DFT results

compound	space group	case	theory	calculated band gap [eV]
Li$_{3}$Pu$_{3}$VS$_{8}$	R$\bar{3}$m	-	HSE	0.00
Mg2ScO2(BO3)	Pbam	-	r²SCAN	4.20
ZnAlCrO$_{4}$	Imma	-	r²SCAN+U	3.52
SrLa$_{2}$In$_{9}$	P4/mmm	-	r²SCAN	0.00
ordered Cd$_{0.5}$Hg$_{0.5}$Te	R3m	-	HSE	0.55
YNi$_{4}$ZnSn$_{2}$	R$\bar{3}$m	(11$\bar{2}$0) facet, slab thickness = 8.4 Å	GAM	0.00
MgNiCoF$_{6}$	P$\bar{3}$1c	-	HSE	5.22
Ag$_{2}$Sb$_{2}$S$_{5}$	P$\bar{1}$	-	HSE	1.10
Mg2ZnCdSe4	Cm	+3% biaxial strain in the (010) plane	HSE	2.25
NbPdAs$_{2}$	Pnma	-	r²SCAN	0.00
Ba3SrAg4Se6	Cm	-	HSE	1.98
Ga$_{6}$AlN$_{7}$	I$\bar{4}$m2	-	DFT-LDA	2.00
Mg2Te3	C2/c	-	HSE	1.86
Pb$_{3}$SiGe$_{4}$	R3m	same cell size and shape as Sn$_{3}$SiGe$_{4}$	r²SCAN+SOC	0.00
Ca4PtAu	-	(101) film, about 12 Å thick ({111} on the underlying cubic axes), with Y for the outermost Ca	r²SCAN	0.00
Hg$_{4}$Zn$_{3}$Se$_{2}$Te$_{5}$	R3m	-	DFT-LDA	0.00
Ba$_{4}$In$_{2}$Te$_{2}$S$_{5}$	P4/mbm	-	HSE	2.90
ordered Sn$_{0.0625}$Ge$_{0.75}$Si$_{0.1875}$	P3m1	biaxially strained by +3% in the (0001) plane	GFN1-xTB (tight binding)	0.00
K3Ag2AuAs2	C2/m	+2.4% biaxial strain in the (001) plane	HSEsol	1.65
Na$_{2}$MnSb$_{2}$S$_{6}$	C2/m	-	HSE	0.00
MgCu2SnSe4	I-4	+1.5% shear strain between [110] and [001]	HSE	0.95
C$_{16}$H$_{12}$F$_{2}$N$_{2}$O	P$\bar{1}$	-	HSE	2.89
Au2ZrTe3	P21/m	-	HSE	0.00
Ga$_{2}$AlNP$_{2}$	Imm2	-	revPBE0	1.90
AuNiAgIn	F222	-	HISS	0.00
Ba2AgMoO6	C2/m	-	HSE	1.28
C$_{11}$H$_{7}$N	P2$_{1}$	under 6 GPa pressure	r²SCAN+D3(BJ)	2.31
NaCuC$_{2}$	P4/mmm	under uniaxial strain of +0.5% in the [100] direction	DD-r²SCANH	2.59
Na2TlCrBr6	R3	-	r²SCAN+U+rVV10	1.69
V$_{2}$MoSe$_{6}$	P$\bar{6}$m2	under uniaxial strain of -1% in the [11$\bar{2}$0] direction	HSE	0.47
Cd2SnSiAs2Sb2	P1	-	r²SCAN	0.27
ordered BeTe$_{0.75}$Se$_{0.25}$	I$\bar{4}$2m	-	HSE	2.74